DFT results

Al4SbAs3 in P3m1 by PBEsol (remark: doubtful) → unit cell volume (8 atoms) 195.3 Å³
Ni₃In₂S₂ in #166 by r2SCAN → volume of the conventional unit cell (hexagonal axes) 337.5 Å³, number of atoms in the cell 21